Computed values

We ran GGA-PBEsol on Ca7Ni20H23 in I4/mmm, tetragonal and found that its unit cell volume (100 atoms) is 898.0 Å³ and its volume per atom is 8.980 Å³. When CsCd4Al5Te12 in P1, triclinic is calculated with HSE06+D3, the unit cell volume is 703.3 Å³, the number of atoms in the cell is 22 and the volume per atom is 31.97 Å³. When BaAg2C3S2 in R-3m, rhombohedral is calculated with r2SCAN+rVV10, the unit cell volume (hexagonal axes) is 873.1 Å³ and the number of formula units Z is 6. When Cd4BeSTe4 in Cm, monoclinic is calculated with PET-OMAD-S (machine-learned potential), the unit cell volume (Z = 2) is 594.7 Å³. We ran GGA-PBE on SnSi5C6 in Cm, monoclinic and found that its unit cell volume is 272.1 Å³ and its number of formula units Z is 2. When TaNbN2 in Imm2 is calculated with PET-OMat-S (machine-learned potential), the unit cell volume (8 atoms) is 88.26 Å³. We ran r2SCAN+rVV10 on ZnGaAlTe4 in I-4, tetragonal and found that its unit cell volume (Z = 2) is 424.1 Å³. We ran GGA-PBEsol on rutile nickel fluoride and found that its unit cell volume (Z = 2) is 65.14 Å³.